Computed values

compound; symmetry; method; result
NaReNiP2; I-4m2; DFT (r2SCAN); "hull distance 0.0 meV atom⁻¹; atomization energy per atom 4.51 eV/atom; density of states at the Fermi level 0.27 per eV per atom; band-structure Sommerfeld coefficient γ_band 3.15 mJ/(mol K²); mass density 6.29 g/cm3; SOC-corrected formation energy -0.484 eV/atom"
Sc3PdAg2; P4/mmm; DFT (r2SCAN); "hull distance 3 meV atom⁻¹; atomization energy per atom 4.13 eV/atom; density of states at the Fermi level 0.69 per eV per atom; band-structure Sommerfeld coefficient γ_band 9.72 mJ/(mol K²); mass density 6.58 g/cm3"